Calculated properties

We ran PBEsol on orthorhombic dititanium carbide [#63] and found that its formation energy is -0.65 eV per atom. When electron carriers in TlSe-type In0.5Ga0.5Se is calculated with r2SCAN+SOC (remark: The undoped crystal's own electrons and holes change the coefficient by 10 μV/K or more up to 10¹⁹ per cm³ at 300 K, up to 10²⁰ at 600 K and up to 10²⁰ at 900 K, and the second set's often at heavier doping and lower temperature too. Those values, of which some even have their sign reversed, hang on the overlap, and on giving electrons and holes the same relaxation time. r2SCAN can close a real gap. HSE06 gives these bands a gap of 0.10 eV), the Seebeck coefficient at 300 K (doping 1e+18 per cm³) is 29 μV/K, the Seebeck coefficient at 300 K (doping 1e+19 per cm³) is 12 μV/K and the Seebeck coefficient at 300 K (doping 1e+20 per cm³) is -56 μV/K. When monoclinic CdSr4Si7 [#5] is calculated with r2SCAN with the coupling to phonons, the Sommerfeld coefficient γ in r2SCAN, with any correction for spin-orbit coupling is 11.93 mJ/(mol K²). We ran r2SCAN on Ca3Ni6As5 [Pmmn] and found that its volume is 16.2 Å³ per atom. When holes in Hg3SiS2F6 [P-3m1] is calculated with r2SCAN+SOC, the highest power factor over relaxation time (300 K) is 14 ×10¹⁰ W/(m K² s), the highest power factor over relaxation time (600 K) is 22 ×10¹⁰ W/(m K² s) and the highest power factor over relaxation time (900 K) is 23 ×10¹⁰ W/(m K² s). We ran PET-OMat-S (machine-learned potential) on monoclinic PdAu5Ag4 [#10] and found that its bulk modulus is 115 GPa. When triclinic TiNi3Te5 [#2] is calculated with r2SCAN+rVV10, the volume is 22.7 Å³ per atom. We ran r2SCAN on a neutral V vacancy in brannerite-type ZnV2O6 [C2/m] (V-rich) and found that its unrelaxed formation energy is 16.67 eV and its change of net moment is 1 μB. When trigonal Pt7IrRh4 [#164] is calculated with r2SCAN, the magnetic moment is 0.00 μB per atom. We ran r2SCAN+D4 on monoclinic V2O5H3 [#8] and found that its formation energy is -1.98 eV per atom. We ran PBEsol on La2BiSbO8 [C2] and found that its volume is 14.2 Å³ per atom. When orthorhombic ordered CeTe0.5Se1.5 [#28] is calculated with r2SCAN+rVV10, the nearest neighbours (Te–Se) is 2.80 Å and the nearest neighbours (Ce–Se) is 3.01 Å. When triclinic C32H28Co3N6O10 [#2] is calculated with r2SCAN+rVV10, the shear modulus is 7.2 GPa, the Young's modulus is 19.6 GPa, the Poisson ratio is 0.36, the density is 1.80 g/cm³, the hydrostatic bulk modulus is 21.3 GPa and the universal anisotropy index is 3.0. We ran r2SCAN+rVV10 on the (001) surface of orthorhombic H3OCdCl3 [#62] (outermost layer H, subsurface O) and found that its surface energy is 0.28 J/m². We ran MACE-MPA-0 (machine-learned potential) on Ba2Ag2SO3 [Fmmm] and found that its formation energy is -1.37 eV per atom. When tetragonal InAg2F6 [#136] is calculated with r2SCAN, the Curie temperature is 104 K, the mean field temperature is 137 K, the Curie Weiss temperature is 137 K and the magnon bandwidth is 244 meV. When hexagonal SnGaPt2Mg4 [#187] is calculated with r2SCAN-L, the calculated band gap is 0.00 eV. When tetragonal SnCu2BeTe4 [#82] is calculated with PBEsol, the shear modulus (Hill average) is 25.58 GPa, the Young's modulus (Hill average) is 66.60 GPa, the elastic constant C11 is 78.79 GPa, the elastic constant C12 is 45.39 GPa, the elastic constant C13 is 44.38 GPa and the elastic constant C33 is 77.64 GPa. We ran r2SCAN on tetragonal BiIn2Pd8 [#123] and found that its bulk modulus is 144 GPa. We ran r2SCAN+rVV10 on orthorhombic TiGe2(111) on top of hexagonal Cr2AlC(0001) and found that its work of separation is 3.80 J/m², its shortest distance across is 2.31 Å and its contact potential is -0.26 eV. When Ca2MgAg3Ga4 [P-4m2] is calculated with r2SCAN, the states at the Fermi level is 0.46 per eV per atom. We ran r2SCAN+D3(BJ) on Zr substituting for Hf in HfTe3 [P21/m] (1 in 8) and found that its lattice constant a is 5.882 Å, its lattice constant b is 3.915 Å, its lattice constant c is 10.19 Å, its mean distance from the doped site to its 8 nearest neighbours is 3.009 Å and its change in volume per atom is 0.125 %. When Sb on Sn's site in Ag2MgSnS4 [I-4] (in the growth that favours it most) is calculated with r2SCAN with HSE06 band edges, the formation energy with Fermi level at valence band top (charge +1) is -0.26 eV, the formation energy with Fermi level at valence band top (charge 0) is 0.89 eV and the formation energy with Fermi level at valence band top (charge -1) is 2.57 eV. When Zr replacing La (ZrLa) in monoclinic lanthanum orthoantimonate [#14] is calculated with HSE06, the transition level above valence band (+1/-1) is 3.84 eV and the transition level below conduction band (+1/-1) is 1.12 eV.